Simulation summary

HfSn3O8 in C2/m was studied in r²SCAN, where its lowest zone-center optical phonon frequency (negative if imaginary) equals 100.7 1/cm, its mean linear expansion coefficient α at 300 K equals 3.117 ×10⁻⁶ K⁻¹, its average Grüneisen parameter at 300 K equals 0.781, its constant-pressure heat capacity (Cp) at 300 K equals 223.9 J/(mol K) and its entropy at 298.15 K equals 214.0 J/(mol K). RuCuAl2 in Fm-3m was studied in PET-OMAD-S (machine-learned potential), where its lowest zone-center optical phonon frequency (negative if imaginary) equals 156.2 1/cm, its mean linear expansion coefficient α at 300 K equals 13.15 ×10⁻⁶ K⁻¹, its average Grüneisen parameter at 300 K equals 2.220, its constant-pressure heat capacity (Cp) at 300 K equals 92.72 J/(mol K) and its entropy at 298.15 K equals 113.88 J/(mol K). InCuHfSe3 in Cmcm, no. 63 was studied in PET-OMAD-S (machine-learned potential), where its lowest zone-center optical phonon frequency (negative if imaginary) equals 36.55 1/cm, its mean linear expansion coefficient α at 300 K equals 24.51 ×10⁻⁶ K⁻¹, its average Grüneisen parameter at 300 K equals 1.524, its constant-pressure heat capacity (Cp) at 300 K equals 149.64 J/(mol K) and its entropy at 298.15 K equals 260.34 J/(mol K). WNi2 in P6/mmm, no. 191 was studied in PET-OMAD-S (machine-learned potential), where its lowest zone-center optical phonon frequency (negative if imaginary) equals 114.7 1/cm, its mean linear expansion coefficient α at 300 K equals 6.270 ×10⁻⁶ K⁻¹, its CTE perpendicular to c at 300 K equals 5.986 ×10⁻⁶ K⁻¹, its linear thermal expansivity along c at 300 K equals 6.837 ×10⁻⁶ K⁻¹, its average Grüneisen parameter at 300 K equals 1.554 and its constant-pressure heat capacity (Cp) at 300 K equals 69.75 J/(mol K). Ca2AuBi in Fm-3m, no. 225 was studied in PBEsol, where its lowest zone-center optical phonon frequency (negative if imaginary) equals 37.47 1/cm, its mean linear expansion coefficient α at 300 K equals 23.18 ×10⁻⁶ K⁻¹, its average Grüneisen parameter at 300 K equals 2.140, its constant-pressure heat capacity (Cp) at 300 K equals 101.52 J/(mol K) and its entropy at 298.15 K equals 194.40 J/(mol K). Ir in R-3m was studied in PET-OMAD-S (machine-learned potential), where its lowest zone-center optical phonon frequency (negative if imaginary) equals 111.2 1/cm, its mean linear expansion coefficient α at 300 K equals 7.735 ×10⁻⁶ K⁻¹, its CTE perpendicular to c at 300 K equals 8.054 ×10⁻⁶ K⁻¹, its linear thermal expansivity along c at 300 K equals 7.097 ×10⁻⁶ K⁻¹, its average Grüneisen parameter at 300 K equals 3.036 and its constant-pressure heat capacity (Cp) at 300 K equals 24.41 J/(mol K). When Ir (Fm-3m) is measured, the linear thermal expansion coefficient is 6.8 10⁻⁶/K (approximate design value), the linear thermal expansion coefficient is 6.4 10⁻⁶/K (298 K) and the Grüneisen parameter is 2.39. When Ir (fcc, Fm-3m) is measured, the linear thermal expansion coefficient is 6.6 10⁻⁶/K (293 K) and the heat capacity is 24.9 J/(mol K) (273 K). Y2AgSn in Fm-3m, no. 225 was studied in r²SCAN, where its lowest zone-center optical phonon frequency (negative if imaginary) equals 72.53 1/cm, its mean linear expansion coefficient α at 300 K equals 13.20 ×10⁻⁶ K⁻¹, its average Grüneisen parameter at 300 K equals 1.721, its constant-pressure heat capacity (Cp) at 300 K equals 101.72 J/(mol K) and its entropy at 298.15 K equals 186.60 J/(mol K). KSbO2 in C2/c, no. 15 was studied in PBEsol, where its lowest zone-center optical phonon frequency (negative if imaginary) equals 61.49 1/cm, its mean linear expansion coefficient α at 300 K equals 33.00 ×10⁻⁶ K⁻¹, its average Grüneisen parameter at 300 K equals 1.138, its constant-pressure heat capacity (Cp) at 300 K equals 87.72 J/(mol K) and its entropy at 298.15 K equals 114.64 J/(mol K).